DFT results

When Au3ScCl6 [R-3] is calculated with r²SCAN+rVV10, the density is 5.90 g/cm^3, the energy above the convex hull of competing phases is 36 meV per atom and the cohesion energy is 3.51 eV atom⁻¹.